{"compound": "AcAgSeS", "space_group": "R-3m", "method": "r2SCAN+rVV10 shifted to the HSE06 gap", "calculated onset above band gap [eV]": 0.07, "onset of direct absorption at 10 per μm [eV]": 3.04, "direct absorption at 589 nm [per μm]": 0.00, "efficiency of an ideal solar cell 0.5 μm thick by direct absorption [%]": 13.9}
{"compound": "orthorhombic Rh4ScSi2", "space_group": "Pnma", "method": "DFT-r2SCAN", "plasma frequency [eV]": 2.11, "rms Fermi velocity [×10⁵ m/s]": 2.48, "resistivity times mean free path [×10⁻¹⁶ Ω m²]": 29.2, "lowest plasma frequency [eV]": 1.63, "highest plasma frequency [eV]": 2.82, "resistivity times mean free path along best axis [×10⁻¹⁶ Ω m²]": 17.5}
{"compound": "In2AsP(001) with a Pd3Sn overlayer", "method": "DFT-r2SCAN", "interface energy [J/m²]": 0.40}
{"compound": "monoclinic C4HfZr3", "space_group": "Cm", "system": "lattice parameters set to HfZr3B4 values", "method": "DFT-r2SCAN", "lowest optical phonon at the zone centre (negative if imaginary) [cm⁻¹]": 123.6}
{"compound": "Hf4Co2In4Sn", "space_group": "P2/m", "method": "DFT-r2SCAN", "electrons per atom (filled shells, Hf 5d)": 3.2, "band centre from the Fermi level (filled shells, Hf 5d) [eV]": -2.47, "electrons per atom (filled shells, Co 3d)": 7.8, "band centre from the Fermi level (filled shells, Co 3d) [eV]": -2.33, "electrons per atom (filled shells, In 5s)": 1.1, "band centre from the Fermi level (filled shells, In 5s) [eV]": -6.27}
{"compound": "trigonal As2BaSr2", "space_group": "P-3m1", "system": "free holes", "method": "r2SCAN + spin-orbit coupling", "highest power factor over relaxation time (300 K) [×10¹⁰ W/(m K² s)]": 29, "highest power factor over relaxation time (600 K) [×10¹⁰ W/(m K² s)]": 33, "highest power factor over relaxation time (900 K) [×10¹⁰ W/(m K² s)]": 33}
{"compound": "Nb3Se4", "space_group": "P63/m", "system": "at 600 K", "method": "DFT-r2SCAN", "median speed (heat carriers along the best direction) [km/s]": 1.9, "median lifetime (heat carriers along the best direction) [ps]": 5.9}
{"compound": "81.8SnO2–10.5In2O3–7.7SiO2 glass (mol%)", "method": "r2SCAN+rVV10", "remark": "a learned potential made the glass", "harmonic heat capacity (100 K) [J/(g K)]": 0.160, "harmonic heat capacity (150 K) [J/(g K)]": 0.238, "harmonic heat capacity (200 K) [J/(g K)]": 0.300, "harmonic heat capacity (250 K) [J/(g K)]": 0.346, "harmonic heat capacity (300 K) [J/(g K)]": 0.381, "harmonic heat capacity (400 K) [J/(g K)]": 0.426}
{"compound": "monoclinic NbNi4P16(001) slab", "space_group": "C2/c", "system": "top layer P, then P and NiP", "method": "DFT-r2SCAN", "tensile surface stress averaged over directions [N/m]": 1.4}
{"compound": "tetragonal Ga12IrLa2", "space_group": "P4/nbm", "method": "DFT-r2SCAN", "field gradient Vzz (La) [×10²¹ V/m²]": 2.39, "field gradient's asymmetry (La)": 0.58, "quadrupole coupling size (La) [MHz]": 11.9, "highest NQR line (La) [MHz]": 2.46}
{"compound": "monoclinic Ga2O9V4", "space_group": "C2/c", "method": "r2SCAN+U", "electrons per atom (filled shells, Ga 4s)": 0.5, "band centre from the valence band top (filled shells, Ga 4s) [eV]": -7.67, "electrons per atom (filled shells, Ga 4p)": 0.7, "band centre from the valence band top (filled shells, Ga 4p) [eV]": -5.88, "electrons per atom (filled shells, V 3d)": 3.1, "band centre from the valence band top (filled shells, V 3d) [eV]": -2.43}
{"compound": "W2RuNi", "space_group": "Pmm2", "method": "DFT-r2SCAN", "lowest optical phonon at the zone centre (negative if imaginary) [cm⁻¹]": 74.58}
{"compound": "trigonal HfS2(0001) on a tetragonal SnO2(100) substrate", "method": "r2SCAN+rVV10 with HSE06 band edges", "valence offset (film less substrate) [eV]": 1.94, "conduction offset (film less substrate) [eV]": 0.933}
{"compound": "trigonal HfP2Pt2", "space_group": "P-3m1", "method": "PET-OMat-S (machine-learned potential)", "remark": "without LO-TO splitting", "highest zone-center phonon [cm⁻¹]": 320}
{"compound": "body-centered cubic zirconium", "method": "DFT-r2SCAN", "mean Bader basin volume (Zr) [Å³]": 22.9}
{"compound": "monoclinic As2CaFe", "space_group": "P21/m", "system": "double counting: fixed, kelvin: 600", "method": "PBEsol+DMFT at 600 K with a fixed double counting", "magnetic ions' share of the states at the poorer edge of the gap by DMFT, taken as 0 if there is no gap or a wide band sets it [%]": 0.00}